Q: What does r2SCAN+rVV10 give for the cesium vanadium chloride Cs3V2Cl9 (P-3m1, trigonal)?
A: The unit cell volume (Z = 1) is 383.6 Å³ and the volume per atom is 27.40 Å³.

Task: estimate the hybrid DFT (HSE06) result for RbSrBi intermetallic (P4/nmm, tetragonal).
Answer: unit cell volume 289.0 Å³ and number of formula units Z 2

Q: What does HISS give for Ca4Pd intermetallic (Pm-3m, cubic)?
A: The unit cell volume (Z = 1) is 191.5 Å³ and the volume per atom is 38.30 Å³.

Q: What does DFT (r2SCAN) give for the magnesium vanadium oxide Mg4VO5 (I4/m, tetragonal) (remark: not the ground state)?
A: The unit cell volume (20 atoms) is 189.5 Å³.

Task: estimate the DFT (r2SCAN) result for the magnesium nickel carbide Mg2Ni6C (P4/mmm, tetragonal).
Answer: unit cell volume (Z = 1) 100.1 Å³

Q: What does SCAN give for copper indium oxide (P4mm, tetragonal)?
A: The unit cell volume is 49.15 Å³ and the number of atoms in the cell is 4.

Q: What does MACE-MPA-0 (machine-learned potential) give for FeCoPt2 intermetallic (I-4m2, tetragonal)?
A: The unit cell volume is 110.6 Å³, the number of formula units Z is 2 and the volume per atom is 13.83 Å³.

Q: What does PET-MAD-S 1.6 (machine-learned potential) give for Hg7Se3Te4 (R3m)?
A: The unit cell volume (hexagonal axes, Z = 3) is 1388 Å³.

Q: What does optB86b-vdW give for Ba2PtGa intermetallic (R3m, rhombohedral)?
A: The unit cell volume (hexagonal axes) is 439.7 Å³, the number of formula units Z is 3 and the volume per atom is 36.64 Å³.

Q: What does DFT (PBEsol) give for the cobalt platinum nickel silicide Co2Pt5NiSi8 (Cm, monoclinic)?
A: The unit cell volume is 434.7 Å³ and the number of formula units Z is 2.

Task: estimate the DFT (r2SCAN) result for the strontium palladium zinc phosphide Sr4Pd5ZnP6 (C2/m, monoclinic).
Answer: unit cell volume 616.3 Å³ and number of formula units Z 2

Q: What does PBEsol+D3(BJ) give for ZnGeSb2 (R3m, rhombohedral)?
A: The unit cell volume (hexagonal axes, Z = 3) is 327.9 Å³.